Calculated properties

| formula | space group | functional | lowest zone-center optical phonon frequency (negative if imaginary) [1/cm] | coefficient of linear expansion at 300 K averaged over the three principal axes [ppm/K] | basal-plane linear expansion coefficient α$_{⊥}$ at 300 K [ppm/K] | c-axis coefficient of thermal expansion (CTE) at 300 K [ppm/K] | macroscopic Grüneisen parameter at 300 K | C$_{p}$(300 K) [J/(mol K)] |
|---|---|---|---|---|---|---|---|---|
| InGaPAs | P3m1, no. 156 | GGA-PBEsol | 51.36 | 5.087 | 5.140 | 4.979 | 0.645 | 91.92 |